Formula & Symmetry & Functional & Calculated least direct gap with spin-orbit coupling [eV] \\
\hline
Bi$_3$I$_4$LaO$_4$ & Amm2 & r2SCAN+rVV10 & 1.53 \\
C$_7$H$_3$NO$_6$U & P2$_1$2$_1$2$_1$ & r2SCAN+rVV10 & 2.55 \\
F$_3$K$_2$O$_4$SSb & P2$_1$2$_1$2$_1$ & r2SCAN meta-GGA & 5.32 \\
Cl$_7$RbSb$_2$ & P$\bar{1}$ & r2SCAN+rVV10 & 3.62 \\
H$_2$Ra$_2$S & P$\bar{3}$m1 & r2SCAN+rVV10 & 2.51 \\
BiLaSe$_3$ & P2$_1$/m & r2SCAN+rVV10 & 0.60 \\
InIrS & Pmn2$_1$ & r2SCAN meta-GGA & 0.49 \\
La$_3$Mg$_2$O$_9$Ta & P2$_1$/c & r2SCAN meta-GGA & 4.16 \\
F$_2$HNO$_3$Xe & Pnma & r2SCAN+rVV10 & 3.29 \\
HgS$_4$Sc$_2$ & Fd$\bar{3}$m & r2SCAN meta-GGA & 0.52 \\
Bi$_2$O$_4$Sr & R$\bar{3}$m & r2SCAN+rVV10 & 2.84 \\
AuCs$_5$O$_2$Po & P4/mmm & r2SCAN+rVV10 & 1.08 \\